Simulation summary

SevenNet-0 (machine-learned potential) predicts that MgPb [Pmma, orthorhombic] has a unit cell volume of 106.3 Å³ and a number of formula units Z of 2.

DFT (PBEsol) predicts that BaBeCaSb2 [Cmc2_1, orthorhombic] has a conventional cell volume (20 atoms) of 578.0 Å³ and a volume per atom of 28.90 Å³.

r2SCAN meta-GGA predicts that HfOs3 [Pm-3m] has a conventional cell volume (Z = 1) of 61.72 Å³.

DFT (PBEsol) predicts that Mn2FeCoC4 [I-4] has a unit cell volume of 151.6 Å³ and a number of formula units Z of 2.

MACE-MPA-0 (machine-learned potential) predicts that InTi8 [I4/mmm, tetragonal] has a unit-cell volume of 319.5 Å³ and a number of formula units Z of 2.

DFT (PBEsol) gives DyGaIn3Ti2 [Fmm2, orthorhombic] a volume of the conventional unit cell (28 atoms) of 566.6 Å³ and a volume per atom of 20.24 Å³.

r2SCAN meta-GGA predicts that ScVO4 [P2/c] has a cell volume V of 122.4 Å³ and a number of formula units Z of 2.

DFT (PBEsol) predicts that half-Heusler CoSnTa [F-43m, cubic] has a cell volume V of 204.5 Å³, a number of formula units Z of 4 and a volume per atom of 17.04 Å³.

rVV10 gives C2N4O4S3 [C2/c, monoclinic] a volume of the unit cell (52 atoms) of 771.9 Å³.

r2SCAN meta-GGA predicts that Al3Cs2F12Na [R-3m, rhombohedral] has a unit cell volume (hexagonal axes, Z = 3) of 779.2 Å³.

DFT (PBE) predicts that Ag5Bi4In3 [Pmm2, orthorhombic] (remark: doubtful: it relaxed to a cell whose proportions differ from the given one's by over 8%) has a unit cell volume of 304.9 Å³, a number of formula units Z of 1 and a volume per atom of 25.40 Å³.

r2SCAN+U predicts that 3R-copper aluminum oxide has a volume of the conventional unit cell (hexagonal axes) of 119.2 Å³ and a number of atoms in the cell of 12.

DFT (PBE) gives ordered Ta0.75Nb0.25P [C2, monoclinic] a volume of the conventional unit cell (16 atoms) of 254.5 Å³.

PET-OMAD-S (machine-learned potential) predicts that Al3AsIn3P5 [P1, triclinic] has a unit cell volume (12 atoms) of 277.9 Å³.

mBEEF gives Co2CuNb [Fm-3m, cubic] a volume of the unit cell (Z = 4) of 192.4 Å³.

r2SCAN meta-GGA gives Cu2S4TiZn [Pmn2_1, orthorhombic] a cell volume V of 302.2 Å³ and a number of atoms in the cell of 16.

optB86b-vdW gives F9PbTa [C2/c, monoclinic] a unit-cell volume (44 atoms) of 642.4 Å³ and a volume per atom of 14.60 Å³.

OFR2 predicts that O2Rb2Zn [I4/mmm, tetragonal] has a unit-cell volume (10 atoms) of 224.9 Å³.

r2SCAN meta-GGA predicts that Bi4MgO12Zn [Pm, monoclinic] has a conventional cell volume of 238.4 Å³ and a number of formula units Z of 1.

DFT (PBEsol) predicts that indium (In) [Cmce, orthorhombic] has a cell volume V of 226.6 Å³ and a number of atoms in the cell of 8.

DFT (PBE) gives Cd2MgO4Pb [Amm2, orthorhombic] a cell volume of 278.1 Å³ and a number of atoms in the cell of 16.

SevenNet-0 (machine-learned potential) gives GeO4Si [F-43m, cubic] a unit-cell volume of 459.1 Å³ and a number of formula units Z of 4.

r2SCAN+rVV10 gives BaCa2S4Sr [Imma, orthorhombic] a unit cell volume of 841.0 Å³ and a number of formula units Z of 4.

r2SCAN+rVV10 gives Li4ThGe2 [R-3m] a cell volume V (hexagonal axes) of 391.0 Å³, a number of formula units Z of 3 and a volume per atom of 18.62 Å³.

DFT (PBEsol) gives AlIn2O6Sc [C2/m, monoclinic] a unit cell volume (Z = 2) of 219.9 Å³.

DFT (PBE) predicts that zinc-blende aluminum nitride has a cell volume of 85.70 Å³, a number of atoms in the cell of 8 and a volume per atom of 10.71 Å³.

DFT (PBEsol) predicts that CdPbSe4Sn2 [Imma, orthorhombic] has a conventional cell volume of 825.0 Å³ and a number of atoms in the cell of 32.

DFT (PBEsol) gives B2O7Sc2Sr [R32, rhombohedral] a unit-cell volume (hexagonal axes) of 591.4 Å³ and a number of formula units Z of 3.

r2SCAN meta-GGA gives B2Rh5 [C2/c, monoclinic] a unit cell volume (Z = 4) of 326.5 Å³.

PET-OMat-S (machine-learned potential) gives MgZrRuAg [P4mm] a cell volume V of 73.23 Å³, a number of formula units Z of 1 and a volume per atom of 18.31 Å³.

r2SCAN+rVV10 predicts that BrCs2Se2 [C2/m, monoclinic] has a cell volume V of 819.2 Å³ and a number of formula units Z of 4.

SevenNet-0 (machine-learned potential) predicts that α-PbO2 [Pbcn] has a unit cell volume of 173.5 Å³, a number of atoms in the cell of 12 and a volume per atom of 14.46 Å³.